{"compound": "Ca2Pb", "space_group": "Pnma", "system": "In on Pb's site", "method": "r²SCAN with HSE06 band edges", "(−1/0) CTL above the VBM [eV]": 0.01, "(−1/0) CTL below the CBM [eV]": 0.36}
{"compound": "ordered ZnTe0.5Se0.5", "space_group": "I-42d", "system": "point defect Te_Zn", "method": "r²SCAN+rVV10 with HSE06 band edges", "(−2/−1) CTL above the VBM [eV]": 1.79, "(−2/−1) CTL below the CBM [eV]": 0.49}
{"compound": "Ca3HfZr2N6", "space_group": "C2/m", "system": "point defect Al_Zr", "method": "r²SCAN with HSE06 band edges", "(−1/+3) CTL above the VBM [eV]": 0.23, "(−1/+3) CTL below the CBM [eV]": 1.18}
{"compound": "NaBS2O8", "space_group": "P2/c", "system": "point defect H_i", "method": "r²SCAN with HSE06 band edges", "(−1/+1) CTL above the VBM [eV]": 4.72, "(−1/+1) CTL below the CBM [eV]": 3.52}
{"compound": "Hf2(CN2)N2", "space_group": "P-3m1", "system": "point defect Al_Hf", "method": "DD-RSH-CAM", "(0/+1) CTL above the VBM [eV]": 0.46, "(0/+1) CTL below the CBM [eV]": 3.52, "(−1/0) CTL above the VBM [eV]": 0.67, "(−1/0) CTL below the CBM [eV]": 3.31}
{"compound": "amorphous Si2N2O", "system": "holes trapped by the film itself, mean over sites", "method": "DFT-r2SCAN", "remark": "the same calculation in HSE06 failed its lab check in oxides; a learned potential made the glass; only 3 of 6 sites gave a value", "(+1/+2) CTL above the VBM [eV]": -1.07, "(0/+2) CTL above the VBM [eV]": -0.51}
{"compound": "Sb3O4F", "space_group": "P21/c", "system": "point defect v_F", "method": "r²SCAN with HSE06 band edges", "(0/+1) CTL above the VBM [eV]": 2.65, "(0/+1) CTL below the CBM [eV]": 1.34, "(−1/0) CTL above the VBM [eV]": 2.70, "(−1/0) CTL below the CBM [eV]": 1.29}